{"formula": "Nb₃TaCu₄O₁₂", "sg": "C2", "xc": "r²SCAN", "remark": "doubtful: two programs disagree under PBEsol", "electron effective mass m* [m_e]": 2.26}
{"formula": "IrW₃", "sg": "Pm-3n", "xc": "r2SCAN-L", "V/N [Å3/atom]": 15.8}
{"formula": "Cu3BrI2", "sg": "Imm2", "xc": "GFN1-xTB (tight binding)", "calculated band-gap energy [eV]": 2.46}
{"formula": "Fe3Al4", "sg": "C2/m", "xc": "r²SCAN", "net magnetization [μ_B/atom]": 0.00}
{"formula": "P63/mmc Co(10-10) on P4/nmm CaHBr(001)", "xc": "r2SCAN+rVV10", "remark": "this method failed a lab check: work of separation", "work of separation (WoS) [J/m2]": 0.421}
{"formula": "Au₂Li", "sg": "Cmcm", "xc": "r²SCAN", "ΔEf [eV per atom]": -0.42}
{"formula": "ZrSn2Se6", "sg": "P-31m", "xc": "SOGGA", "remark": "doubtful: it includes the strain energy of another functional's geometry", "ΔEf [eV per atom]": -0.59}
{"formula": "SrCu2Be", "sg": "R-3m", "xc": "r²SCAN", "shear elastic modulus [GPa]": 23, "Young's modulus E [GPa]": 61}